First-principles data

SrCa3Ni8 (No. 160) by r2SCAN -> nickel 3d occupation number per atom 9.0, centroid of the occupied Ni 3d PDOS (EF = 0) -1.66 eV
PrSi2 (I41/amd) by r2SCAN -> praseodymium 5d occupation number per atom 2.3, centroid of the occupied Pr 5d PDOS (EF = 0) -2.86 eV, silicon 3p occupation number per atom 2.8, centroid of the occupied Si 3p PDOS (EF = 0) -4.14 eV